Crystal, Space group, Functional, Remark, Result
ordered Ba0.5Ca0.5As, "P-62m, #189", r2SCAN with spin–orbit coupling, "The undoped crystal's own electrons and holes change the coefficient by 10 μV/K or more up to 10¹⁹ per cm³ at 300 K, up to 10²⁰ at 600 K and up to 10²⁰ at 900 K, and the second set's often at heavier doping and lower temperature too. Those values, of which some even have their sign reversed, hang on the gap, and on giving electrons and holes the same relaxation time. r2SCAN usually makes a gap too narrow. HSE06 gives these bands a gap of 0.46 eV", "undoped conductivity over relaxation time (a, 300 K) 0.032 ×10¹⁸ per Ω m s; undoped conductivity over relaxation time (a, 600 K) 0.39 ×10¹⁸ per Ω m s; undoped conductivity over relaxation time (a, 900 K) 0.99 ×10¹⁸ per Ω m s; undoped conductivity over relaxation time (c, 300 K) 0.27 ×10¹⁸ per Ω m s; undoped conductivity over relaxation time (c, 600 K) 4.0 ×10¹⁸ per Ω m s; undoped conductivity over relaxation time (c, 900 K) 13 ×10¹⁸ per Ω m s"
AuS, "C2/m, #12", r2SCAN with spin–orbit coupling, "The undoped crystal's own electrons and holes change the coefficient by 10 μV/K or more up to 10¹⁸ per cm³ at 600 K and up to 10¹⁹ at 900 K, and the second set's often at heavier doping and lower temperature too. Those values, of which some even have their sign reversed, hang on the gap, and on giving electrons and holes the same relaxation time. r2SCAN usually makes a gap too narrow. HSE06 gives these bands a gap of 1.00 eV", "undoped conductivity over relaxation time (third, 300 K) 2e-05 ×10¹⁸ per Ω m s; undoped conductivity over relaxation time (third, 600 K) 0.017 ×10¹⁸ per Ω m s; undoped conductivity over relaxation time (third, 900 K) 0.20 ×10¹⁸ per Ω m s"
Ca3AsP, "P2_1/c, #14", HSE06 with spin–orbit coupling, -, "undoped conductivity over relaxation time (best conducting, 900 K) 0.00069 ×10¹⁸ per Ω m s; undoped conductivity over relaxation time (second, 900 K) 0.00058 ×10¹⁸ per Ω m s; undoped conductivity over relaxation time (third, 900 K) 0.00047 ×10¹⁸ per Ω m s"
SnP2Se3S3, "R3, #146", r2SCAN with spin–orbit coupling, "The undoped crystal's own electrons and holes change the coefficient by 10 μV/K or more up to 10¹⁸ per cm³ at 900 K, and the second set's often at heavier doping and lower temperature too. Those values hang on the gap, and on giving electrons and holes the same relaxation time. r2SCAN usually makes a gap too narrow. HSE06 gives these bands a gap of 1.51 eV", "undoped conductivity over relaxation time (a, 600 K) 0.00051 ×10¹⁸ per Ω m s; undoped conductivity over relaxation time (a, 900 K) 0.025 ×10¹⁸ per Ω m s; undoped conductivity over relaxation time (c, 600 K) 9.2e-05 ×10¹⁸ per Ω m s; undoped conductivity over relaxation time (c, 900 K) 0.0039 ×10¹⁸ per Ω m s"
SrPtO3, "Cmcm, #63", r2SCAN with spin–orbit coupling, "The undoped crystal's own electrons and holes change the coefficient by 10 μV/K or more up to 10¹⁸ per cm³ at 900 K, and the second set's often at heavier doping and lower temperature too. Those values hang on the gap, and on giving electrons and holes the same relaxation time. r2SCAN usually makes a gap too narrow. HSE06 gives these bands a gap of 2.86 eV", "undoped conductivity over relaxation time (a, 900 K) 0.0043 ×10¹⁸ per Ω m s; undoped conductivity over relaxation time (b, 900 K) 0.0027 ×10¹⁸ per Ω m s; undoped conductivity over relaxation time (c, 900 K) 0.0052 ×10¹⁸ per Ω m s"
Ca5As4, Cmce, r2SCAN with spin–orbit coupling, "The undoped crystal's own electrons and holes change the coefficient by 10 μV/K or more up to 10¹⁹ per cm³ at 600 K and up to 10²⁰ at 900 K, and the second set's often at heavier doping and lower temperature too. Those values, of which some even have their sign reversed, hang on the gap, and on giving electrons and holes the same relaxation time. r2SCAN usually makes a gap too narrow. HSE06 gives these bands a gap of 0.80 eV", "undoped conductivity over relaxation time (a, 300 K) 9e-05 ×10¹⁸ per Ω m s; undoped conductivity over relaxation time (a, 600 K) 0.017 ×10¹⁸ per Ω m s; undoped conductivity over relaxation time (a, 900 K) 0.097 ×10¹⁸ per Ω m s; undoped conductivity over relaxation time (b, 300 K) 0.00066 ×10¹⁸ per Ω m s; undoped conductivity over relaxation time (b, 600 K) 0.18 ×10¹⁸ per Ω m s; undoped conductivity over relaxation time (b, 900 K) 1.3 ×10¹⁸ per Ω m s"
ZnInGaTe2Se2, "P1, #1", HSE06 with spin–orbit coupling, -, "undoped conductivity over relaxation time (best conducting, 900 K) 0.00011 ×10¹⁸ per Ω m s; undoped conductivity over relaxation time (second, 900 K) 8.4e-05 ×10¹⁸ per Ω m s; undoped conductivity over relaxation time (third, 900 K) 5.4e-05 ×10¹⁸ per Ω m s"
stannite CuZn2InSe4, -, r2SCAN with spin–orbit coupling, "The undoped crystal's own electrons and holes change the coefficient by 10 μV/K or more up to 10¹⁸ per cm³ at 600 K and up to 10¹⁹ at 900 K, and the second set's often at heavier doping and lower temperature too. Those values, of which some even have their sign reversed, hang on the gap, and on giving electrons and holes the same relaxation time. r2SCAN usually makes a gap too narrow. HSE06 gives these bands a gap of 1.37 eV", "undoped conductivity over relaxation time (a, 600 K) 0.0084 ×10¹⁸ per Ω m s; undoped conductivity over relaxation time (a, 900 K) 0.14 ×10¹⁸ per Ω m s; undoped conductivity over relaxation time (c, 600 K) 0.0073 ×10¹⁸ per Ω m s; undoped conductivity over relaxation time (c, 900 K) 0.12 ×10¹⁸ per Ω m s"
Hg4BeSe5, "I-4, #82", HSE06 with spin–orbit coupling, -, undoped conductivity over relaxation time (300 K) 6.6e-05 ×10¹⁸ per Ω m s; undoped conductivity over relaxation time (600 K) 0.026 ×10¹⁸ per Ω m s; undoped conductivity over relaxation time (900 K) 0.23 ×10¹⁸ per Ω m s
LaSc3S6, "P2_1/m, #11", r2SCAN with spin–orbit coupling, "The undoped crystal's own electrons and holes change the coefficient by 10 μV/K or more up to 10¹⁸ per cm³ at 900 K, and the second set's often at heavier doping and lower temperature too. Those values hang on the gap, and on giving electrons and holes the same relaxation time. r2SCAN usually makes a gap too narrow. HSE06 gives these bands a gap of 1.45 eV", "undoped conductivity over relaxation time (best conducting, 600 K) 0.00045 ×10¹⁸ per Ω m s; undoped conductivity over relaxation time (best conducting, 900 K) 0.017 ×10¹⁸ per Ω m s; undoped conductivity over relaxation time (second, 600 K) 0.00041 ×10¹⁸ per Ω m s; undoped conductivity over relaxation time (second, 900 K) 0.016 ×10¹⁸ per Ω m s; undoped conductivity over relaxation time (third, 600 K) 0.00021 ×10¹⁸ per Ω m s; undoped conductivity over relaxation time (third, 900 K) 0.0075 ×10¹⁸ per Ω m s"
BaTeSe, Imm2, HSE06 with spin–orbit coupling, -, "undoped conductivity over relaxation time (a, 300 K) 56 ×10¹⁸ per Ω m s; undoped conductivity over relaxation time (a, 600 K) 55 ×10¹⁸ per Ω m s; undoped conductivity over relaxation time (a, 900 K) 54 ×10¹⁸ per Ω m s; undoped conductivity over relaxation time (b, 300 K) 670 ×10¹⁸ per Ω m s; undoped conductivity over relaxation time (b, 600 K) 650 ×10¹⁸ per Ω m s; undoped conductivity over relaxation time (b, 900 K) 640 ×10¹⁸ per Ω m s"
CsSb2S4, "P-1, #2", r2SCAN with spin–orbit coupling, -, undoped conductivity over relaxation time (900 K) 0.00093 ×10¹⁸ per Ω m s